Computed values

tetragonal Ge2V in I4/mmm
functional: PET-OMAD-S (machine-learned potential)
conventional cell volume: 85.68 Å³
number of atoms in the cell: 6
volume per atom: 14.28 Å³

epsilon-I4Te
functional: rVV10
unit cell volume (80 atoms): 3388 Å³